SrAlRuO6 (space group P312) | DFT-r2SCAN (remark: may be too low, without LO-TO splitting) | phonon cut-off frequency ν_max 748 cm^-1